When Ta₇MoN₈ (tantalum molybdenum nitride) (#174) is calculated with DFT-r2SCAN, the volume per atom is 11.3 Å^3/atom.